Calculations on Zr₆FeIn₂ [P-62m, no. 189] with r²SCAN yield a modulus of rigidity of 48.1 GPa, an elastic modulus of 124 GPa, a Poisson ratio (ν) of 0.29, a volumetric mass density of 7.08 g cm⁻³, a bulk modulus of elasticity of 97.4 GPa and a universal elastic anisotropy (A_U) of 0.06.
With r²SCAN and r²SCAN+rVV10, we obtain for Cs2Hg3S4 [Ibam] a frequency of the highest polar LO mode of 360 cm⁻¹.
With r²SCAN+rVV10, we obtain for Bi₁₀MnTe₇ [C2/m, no. 12] an energy change from FM to the most stable non-FM ordering of -16 meV per magnetic atom.
Calculations on LaMnSe3 [Pnma] with r²SCAN yield a d(log moment)/d(log volume) of 0.43 and a bulk modulus of elasticity of 69.9 GPa.
With r²SCAN, we obtain for LaPd₄Zn₆ [P-6m2, no. 187] a ħω_p (intraband, unscreened) of 4.56 eV, a smallest principal value of unscreened ħω_p of 3.64 eV, a lowest volume plasmon energy E_p of 11.61 eV, a −ε_1/ε_2 at 633 nm of 1.8, an opaque-surface solar absorptance α_sol of 24 % and a fraction of daylight transmitted by a 10-nm-thick film of 39 %.
Calculations on Ta₄W₅ [P-3m1, no. 164] with r²SCAN yield a ħω_p (intraband, unscreened) of 6.84 eV, a smallest principal value of unscreened ħω_p of 6.15 eV, a −ε_1/ε_2 at 633 nm of 0.02, an opaque-surface solar absorptance α_sol of 37 %, a fraction of daylight transmitted by a 10-nm-thick film of 21 % and a width of the photon-energy range with hyperbolic dispersion of 0.00 eV.
Calculations on CdAs2O6 [P-31m] with r²SCAN yield a formation energy from the elements of -1.40 eV atom⁻¹.
Calculations on Ca2Ir3Al9 [Cmcm] with r²SCAN yield a 450 nm reflectance of 45 %, a 550 nm reflectance of 33 %, a 633 nm reflectance of 37 % and a 650 nm reflectance of 41 %.
With HSE, we obtain for the (101) surface of Nb2Ir2InSb [I-42d] (ending in half a plane of Ir over NbSb, from the bulk band edges) a surface electron affinity χ of 3.54 eV.
With r²SCAN, we obtain for Rb₂TlAcF₈ [P2/m, no. 10] a computed electronic band gap of 3.84 eV.
Calculations on Sr₄SnRuO₈ [P4/mmm, no. 123] with PBEsol+DMFT at 600 K, paramagnetic yield an effective mass enhancement from dynamical mean-field theory of 3.05, a Sommerfeld constant per formula unit calculated within DMFT of 29.2 mJ/(mol K²), a largest instantaneous local magnetic moment along one axis from DMFT of 1.91 μB, a max. long-lived local moment m_z (DMFT, PM phase) of 1.35 μB and a DMFT gap in the paramagnetic phase of 0.0 eV.
Calculations on CaMnTi(PO₄)₃ [Cc, no. 9] with r²SCAN+U yield a formation energy from the elements of -2.77 eV atom⁻¹.
With r²SCAN, we obtain for La₂MnPt₃Si₄ [P-4m2, no. 115] an occupation n_5d per La atom of 2.3, a centroid of the occupied La 5d PDOS (E_F = 0) of -2.88 eV, an occupation n_4f per La atom of 0.2, a centroid of the occupied La 4f PDOS (E_F = 0) of -2.09 eV, an occupation n_3d per Mn atom of 5.5 and a centroid of the occupied Mn 3d PDOS (E_F = 0) of -3.07 eV.
Calculations on BaZnSbTe4 [Cmce] with r²SCAN yield a volume of 38.1 Å^3/atom.
With r²SCAN with HSE06 band edges, we obtain for Mg on Zn's site in ZnCN2 [I-42d] (remark: further charges may be stable) a full width at half maximum of the emission band at 300 K for electron capture at charge +1 of 0.69 eV.
With r²SCANh, we obtain for cubic CaAuBi a volumetric mass density of 9.05 g cm⁻³ and an E_compound − E_competing phases of -118 meV per atom.
Calculations on a neutral O vacancy (VO) in Ba₃In₂O₄S₂ [I4/mmm, no. 139] (33-atom simulation cell) with B3LYP yield a computed largest gap near E_F of 1.387 eV and a computed ε(lowest unoccupied) − ε(highest occupied) of 1.387 eV.
Calculations on CaSnB₁₂ [Fm-3m, no. 225] with r²SCAN yield a density-of-states mass of conduction electrons of 0.68 m₀, an effective density of states at the conduction band edge at 300 K of 1.4e+19 per cm³, a spacing of the two lowest CBs of 1.12 eV, a hole effective mass m_p* of 0.32 m₀, a m_h* (DOS) of 1.1 m₀ and an effective density of states in the valence band at 300 K of 3e+19 per cm³.
With r²SCAN, we obtain for Ag₈Zn₂Sn [P2/m, no. 10] a ħω_p (intraband, unscreened) of 6.28 eV, a smallest principal value of unscreened ħω_p of 5.27 eV, a −ε_1/ε_2 at 633 nm of 1.1, an opaque-surface solar absorptance α_sol of 24 %, a fraction of daylight transmitted by a 10-nm-thick film of 29 % and a width of the photon-energy range with hyperbolic dispersion of 0.00 eV.
Calculations on Ni₂PtF₈ [C2/m, no. 12] with r²SCAN+U yield a density-of-states mass of conduction electrons of 5.7 m₀, an effective density of states at the conduction band edge at 300 K of 3.4e+20 per cm³, a gap to the next-higher conduction band in the same spin channel of 0.05 eV, a hole effective mass m_p* of 12 m₀, a m_h* (DOS) of 15 m₀ and an effective density of states in the valence band at 300 K of 1.5e+21 per cm³.
Calculations on Sc₄MoRu₅ [P4/mmm, no. 123] with r²SCAN yield an electronic DOS at the Fermi energy of 0.54 per eV per atom.
Calculations on rhombohedral BaTiO₃(11-20) contacted by orthorhombic Ti₃B₄(001) with r²SCAN+rVV10 with HSE06 band edges (remark: this method failed a lab check: a barrier's change between two metals on one substrate) yield an E_c − E_F at the interface of 0.30 eV and an E_F − E_v at the interface of 3.37 eV.
Calculations on cubic Laves phase LuAl2 [Fd-3m] with r²SCAN yield a d_NN(Al–Al) of 2.72 angstrom and a d_NN(Lu–Al) of 3.19 angstrom.
Calculations on Sc₃OsZn₂ [Cmmm, no. 65] with r²SCAN yield a formation energy from the elements of -0.48 eV atom⁻¹.
Calculations on NaMgSbTe3 [P21/m] with r²SCAN+rVV10 yield a DOS-weighted average of E − E_VBM over occupied Te 5p states of -1.99 eV.
Calculations on the (11-1) surface of TbNi2B2 [C2/c] (ending in Tb over Ni) with r²SCAN yield a mean tensile surface stress (τ_11 + τ_22)/2 of 1.7 N/m.
With r²SCAN, we obtain for Np(SeO₃)₂ (neptunium(IV) selenite) [P2₁/c, no. 14] a bulk modulus of 48 GPa.
Calculations on Ti₂SnS₄ [C2/m, no. 12] with r²SCAN yield a computed band gap including spin-orbit coupling of 0.00 eV.
Calculations on MgTa₂O₅ [Cmcm, no. 63] with r²SCAN yield a volume of 12.5 Å^3/atom.
Calculations on Pd8GaSb2 [C2/m] with r²SCAN yield an interband part of Im ε(ω) at a photon energy of 0.5 eV of 84, an interband part of Im ε(ω) at a photon energy of 0.75 eV of 45, an interband part of Im ε(ω) at a photon energy of 1 eV of 26, an interband part of Im ε(ω) at a photon energy of 1.25 eV of 23, an interband part of Im ε(ω) at a photon energy of 1.5 eV of 21 and an interband part of Im ε(ω) at a photon energy of 2 eV of 18.
With r²SCAN, we obtain for Na₄Sc₃TcO₈ [R-3m, no. 166] a m_e* in the ab plane of 6.2 m₀ and an electron mass parallel to the c-axis of 5.6 m₀.
Calculations on AgZnTe₂ [I-42d, no. 122] with r²SCAN+rVV10 yield a highest phonon frequency ω_max of 183 cm⁻¹, a mean vibrational frequency of 110 cm⁻¹, an equivalent Debye temperature for the first phonon frequency moment of 211 K, a largest phonon band gap of 20 cm⁻¹, an energy of zero-point lattice vibrations of 20.4 meV per atom and a constant-volume specific heat (Cv, 298 K) of 0.226 J/g·K.